{"compound": "BiPtInO6", "space_group": "#102", "method": "r2SCAN meta-GGA", "electron occupation of the 5s subshell per indium atom": 0.5, "occupied In 5s band center relative to the Fermi level [eV]": -5.88, "electron occupation of the 5p subshell per indium atom": 0.7, "occupied In 5p band center relative to the Fermi level [eV]": -4.18, "electron occupation of the 2p subshell per oxygen atom": 4.9, "occupied O 2p band center relative to the Fermi level [eV]": -3.37}